Computed values

- Ca2Pd (space group Pnma): DFT (PBEsol) total spin moment 0.00 μB/formula unit
- GdMo2Al4 (space group I4/mmm): r2SCAN meta-GGA total spin moment 7.06 μB per formula unit
- Fe2PtPd (space group Cmcm): optB88-vdW (remark: another spin order may be lower) total spin moment per formula unit 6.65 μB
- Co3Au3Sn2 (space group P-6m2): DFT-LDA (remark: another spin order may be lower) net moment 2.22 μB per formula unit
- NbMo2VS8 (space group P-6m2): r2SCAN meta-GGA (remark: another spin order may be lower) total magnetic moment per formula unit 0.95 μB
- Ru2Ni2GeSi (space group P4mm): r2SCAN meta-GGA (remark: another spin order may be lower) net moment 3.23 μB per formula unit
- BaPd2As2 (space group P4/mmm): r2SCAN meta-GGA magnetic moment per formula unit 0.00 μB
- W4BeB4 (space group Amm2): r2SCAN meta-GGA magnetic moment per formula unit 0.00 μB
- NiBiO4 (space group I41md): rMS-RPBEl net moment 1.00 μB per formula unit
- CuMnOS (space group Pm): BLYP magnetic moment 0.00 μB per formula unit
- orthorhombic CaTiO3: r2SCAN+rVV10 net magnetic moment 0.00 μB per formula unit
- Na2Co(SeO4)2·2H2O (space group P-1): r2SCAN+U magnetic moment 0.00 μB per formula unit
- Ba3GeO (space group R-3): r2SCAN meta-GGA (remark: the magnetic order is undecided) total spin moment per formula unit 0.00 μB
- K2TaNbO6 (space group Pm): r2SCAN meta-GGA magnetic moment per formula unit 0.00 μB
- AgAl5Se8 (space group Cm): HSEsol net moment 0.00 μB/formula unit
- IrCo6 (space group Cmcm): vdW-DF-cx (remark: another spin order may be lower) magnetic moment 9.77 μB per formula unit
- HgU2I6 (space group P-31m): r2SCAN+rVV10 magnetic moment 6.00 μB/formula unit
- PbRuTeO6 (space group P312): CAM-B3LYP (remark: other calculations of this phase find no net moment) total magnetic moment 2.00 μB/formula unit
- Rb3BaYZrSb4 (space group P1): r2SCAN meta-GGA magnetic moment 0.00 μB per formula unit
- BeSn2N2 (space group P212121): r2SCAN meta-GGA total magnetic moment 0.00 μB/formula unit
- CsTe3I (space group P-1): r2SCAN meta-GGA magnetic moment per formula unit 0.00 μB
- HgV2S4 (space group Fd-3m): DFT-LDA (remark: another spin order may be lower) total magnetic moment 3.85 μB/formula unit
- IrCo2Al (space group P4/mmm): DFT-LDA (remark: doubtful) net moment per formula unit 0.32 μB
- ScZnAl (space group Immm): r2SCAN meta-GGA (remark: the magnetic order is undecided) net moment per formula unit 0.15 μB